Calculated properties

Calculations on CuC4N3 (space group Ima2, No. 46) with r²SCAN yield a volume of the conventional unit cell (32 atoms) of 455.0 Å³.
With r2SCAN+rVV10, we obtain for Cd3SnP2S2 (space group P4/mmm, No. 123) a cell volume V (Z = 1) of 163.4 Å³.
Calculations on MgZn2Al3 (space group P2/m) with HSE yield a cell volume V of 101.4 Å³, a number of formula units Z of 1 and a volume per atom of 16.90 Å³.
Calculations on La2Ag3Pd (space group Pmm2, No. 25) with r²SCAN yield a unit cell volume (6 atoms) of 145.3 Å³.